* K2PdPuO6 (I4/mmm): DFT-r2SCAN minimum plutonium–oxygen bond distance d_min 1.84 Å, minimum palladium–oxygen bond distance d_min 1.94 Å, minimum potassium–oxygen bond distance d_min 2.89 Å
* Al2Cu3NiZr2 (No. 156): DFT-r2SCAN volume-normalized absorption cross section of a small nanosphere in water (400–700 nm) 12 μm²/μm³, volume-normalized absorption cross section of a small nanosphere in water (700–1350 nm) 6.0 μm²/μm³
* Al2CuLiSe4 (No. 121): DFT-PBEsol calculated bandgap 1.4 eV
* NbSn4S8Se2 (P3m1): MACE-MPA-0 (machine-learned potential) (remark: doubtful: it includes the strain energy of another functional's geometry) enthalpy of formation -0.5 eV atom⁻¹
* WCrInO6 (No. 163): DFT-HSE06 high-frequency relative permittivity 4.80, optical refractive index 2.19, birefringence Δn 0.228, below-bandgap Fresnel reflectance 0.139, αe 13.6 Å³ per formula unit
* ordered Sr0.5Ca0.5SnP (No. 99): r²SCAN+rVV10 reflectance (λ = 450 nm) 34 %, reflectance (λ = 550 nm) 42 %, reflectance (λ = 633 nm) 40 %, reflectance (λ = 650 nm) 37 %
* Al2AgLiSe4 (No. 121): DFT-r2SCAN G_VRH 18.20 GPa, Young's modulus (Voigt–Reuss–Hill average) 48.73 GPa, C11 68.05 GPa, C12 49.88 GPa, C13 37.69 GPa
* NbO5As (No. 85), oxygen monovacancy (VO), 2c position, (x, y, z) = (0.25, 0.25, 0.73): r²SCAN with HSE06 band edges (remark: further charges may be stable) zero-phonon line for hole capture in charge state +1 3.90 eV, relaxation energy for hole capture in charge state +1 0.69 eV, mean energy of the phonons coupled to hole capture by a centre of charge +1 96 meV, lower limit of the Huang-Rhys parameter for hole capture at q = +1 7.2, classical NMP hole-capture barrier (initial charge state +1) 3.74 eV, photoluminescence peak energy for radiative recombination of a valence-band hole with the defect in charge state +1 3.21 eV
* DyRhSn (P-62m): DFT-r2SCAN (remark: 4f levels left out) calculated bandgap 0.0 eV
* Ca2SrCs3F9 (No. 164): DFT-r2SCAN convex hull distance ΔE_hull 7 meV per atom, cohesive energy 4.78 eV atom⁻¹, volumetric mass density 4.21 g/cm^3
* OsHgO4 (No. 15): r²SCAN+rVV10 average Bader charge of Hg 0.34 e, average Bader charge of Os 2.75 e, average Bader charge of O -0.77 e
* CuBe (Pm-3m), neutral Cu vacancy, Cu-rich: DFT-r2SCAN defect formation energy without geometry optimisation 1.47 eV, change in total magnetic moment 0.0 Bohr magnetons
* Pt6RuNi5 (No. 71): DFT-r2SCAN number of 3d electrons per nickel atom in filled states 8.7, mean energy of the filled nickel 3d states measured from the Fermi level -2.01 eV, number of 4d electrons per ruthenium atom in filled states 7.2, mean energy of the filled ruthenium 4d states measured from the Fermi level -3.03 eV, number of 5d electrons per platinum atom in filled states 9.0, mean energy of the filled platinum 5d states measured from the Fermi level -3.78 eV
* ordered Mg0.5Cd0.5Se (No. 160): r²SCAN+rVV10 one-dimensional r.m.s. amplitude of vibration of magnesium atoms at 298 K 0.132 Å, one-dimensional r.m.s. amplitude of vibration of cadmium atoms at 298 K 0.145 Å, one-dimensional r.m.s. amplitude of vibration of selenium atoms at 298 K 0.126 Å
* Tl3BSe3 (No. 11): HSE06 with spin–orbit coupling intrinsic carrier density at 600 K 1.3e+15 cm⁻³, intrinsic carrier density at 900 K 9.5e+16 cm⁻³
* Fe3Rh2 (I4/mmm): DFT-r2SCAN DOS(EF) 0.71 per eV per atom
* Ag3Ga3Sn (P63/mmc): DFT-r2SCAN volume-normalized absorption cross section of a small nanosphere in water (400–700 nm) 9.0 μm²/μm³, volume-normalized absorption cross section of a small nanosphere in water (700–1350 nm) 2.1 μm²/μm³
* Zn2PtPd9 (No. 123): DFT-r2SCAN Drude plasma frequency 4.47 eV, vF,rms 3.04 ×10⁵ m/s, ρ·λ 9.60 ×10⁻¹⁶ Ω m², lowest Drude plasma frequency 3.36 eV, maximum plasma frequency 4.94 eV, ρλ along the most favorable axis 8.27 ×10⁻¹⁶ Ω m²
* BiLaLiH (No. 129): DFT-r2SCAN electron eff. mass (ab plane) 0.37 mₑ, electron mass parallel to the c-axis 1.0 mₑ
* Ag3Rb12O5 (No. 150): r²SCAN+rVV10 spectral width of the transparent region above the lowest plasmon frequency 0.78 eV, spectral width of the hyperbolic region 0.40 eV, chroma in the L*a*b* color space 25, L* 27, colour coordinate a* 17, colour coordinate b* -18
* Al12Pd6Ca (No. 166): DFT-r2SCAN Ca-3d N(EF) per eV per Ca atom 0.11, Pd-4d N(EF) per eV per Pd atom 0.089, Al-3p N(EF) per eV per Al atom 0.20
* FePb2SbO6 (No. 225): DFT (LDA) (remark: not the ground state) largest atomic spin magnetic moment 3.829 Bohr magnetons
* ZnGeAs2 (100) [I-42d] on AlInP2 (001) [P-4m2] [zincblende (100)], lattice match 3: r²SCAN+rVV10 with dielectric-dependent hybrid r²SCAN band edges (remark: not checked against measurements) VBO (ZnGeAs2 relative to AlInP2) 0.85 eV, CBO (ZnGeAs2 relative to AlInP2) -0.55 eV
* Ba6Co2ON6 (R-3): DFT-r2SCAN DOS(EF) 0.30 per eV per atom